Calculations on the lithium silver rhodium chloride LiAgRhCl6 (P-31c, No. 163) with r2SCAN yield a N(E_F) of 0.45 per eV per atom. With r2SCAN, we obtain for the 99Ru Mössbauer spectrum of barium ruthenium oxide Ba5Ru2O10 (C2221, No. 20) a Ru isomer shift δ (vs. Ru metal) of 0.06 mm/s, a Ru quadrupole interaction eQV_zz of -0.13 mm/s and a principal component of the electric field gradient at the ruthenium site of -1.70 ×10²¹ V/m². Calculations on ordered Ga0.6Al0.4P0.8Sb0.2 (R3m, No. 160) with PBEsol yield a lowest zone-center optical phonon frequency (negative if imaginary) of 40.21 cm^-1, a mean phonon thermal conductivity κ_ph at a temperature of 300 K of 18.63 W/m-K, a 300 K lattice thermal conductivity (LTC) transverse to the c axis of 24.04 W/m-K and an average lattice thermal conductivity of the isotopically pure crystal at 300 K of 18.96 W/m-K. Calculations on Ru2AgCu4 (R3m) (+1.5% biaxial strain in the (0001) plane) with r2SCAN yield a length of lattice vector a of 2.682 Å, a c lattice constant of 44.94 Å, a D_calc of 10.04 g/cc, an average nearest-neighbor distance of 2.568 Å, a shortest Ru nearest-neighbour distance of 2.607 Å and a d_max from Ru to its first coordination shell of 2.886 Å. Calculations on LiSi2As3 (Imm2) with PBEsol yield a cell volume per atom of 21.3 Å³ per atom. With r2SCAN, we obtain for the Au-Pd-Cu-Sn compound AuPd2CuSn2 (P3m1, No. 156) (+1% [1-100] uniaxial strain) an average DOS within approximately ±0.2 eV of the Fermi level of 0.294 states/eV per atom, a strain energy of -0.606 meV per atom and an applied uniaxial stress (σ > 0 for tension) of -0.993 GPa. With r2SCAN+rVV10 with HSE06 band edges, we obtain for an aluminum-for-antimony substitution in orthorhombic antimony(III) selenide (Pnma, No. 62) (Wyckoff position 4c at (0.36, 0.25, 0.96), growth conditions giving the defect its lowest formation energy) (remark: further charges may be stable) an E_f(q = 0, E_F = E_VBM) of 0.56 eV. With r2SCAN, we obtain for baddeleyite-type NbON (P21/c) a dimensionless Fröhlich coupling strength for electrons of 1.03, an e⁻ polaron binding energy of 91 meV, an α_h of 1.21, a polaronic binding energy of a hole of 106 meV and an average LO phonon energy of 87 meV. Calculations on the Sc-Ru-Cu compound ScRuCu4 (F-43m, No. 216) with r2SCAN yield a reflectivity for light of wavelength 450 nm of 65 %, a reflectivity for light of wavelength 550 nm of 69 %, a reflectivity for light of wavelength 633 nm of 61 % and a reflectivity for light of wavelength 650 nm of 59 %. Calculations on LiAuCm4O8 (Cmmm, No. 65) with r2SCAN yield an effective hole mass parallel to a of 1.8 m_0 and a hole effective mass along [001] of 1.8 m_0. Calculations on the sodium manganese indium oxide Na2MnIn2O6 (C2/m, No. 12) with r2SCAN+U yield an electron effective mass along b of 4.0 m_0, an effective mass of electrons at an angle of 18° to the normal of the (100) plane of 10 m_0 and an effective mass of electrons at an angle of 18° to the crystallographic c axis of 15 m_0. Calculations on MgCd2S2Se (I-4m2, No. 119) with HSE06 yield a calculated VBM–CBM gap of 2.38 eV.